Pb3Zn2Se5 (C2/m) by DFT (r2SCAN) => calculated lowest direct band-gap energy E_dir 0.535 eV
Cs2CaZn3F12 (R-3m) by DFT (r2SCAN) => average QTAIM atomic volume of Cs 37.7 Å3, average QTAIM atomic volume of Ca 11.8 Å3, average QTAIM atomic volume of Zn 7.5 Å3, average QTAIM atomic volume of F 15.0 Å3
CdZnGe2As4 (I-4), (110) surface, ending in As over ZnGe, from the bulk band edges by DFT (r2SCAN) => surface electron affinity (EA) 4.8 eV
SrMgZnGa2 (I-4m2), +1.5% biaxial strain in the (110) plane by DFT (r2SCAN) => frequency of the lowest Γ-point optical mode (negative values denote imaginary frequencies) 92.88 1/cm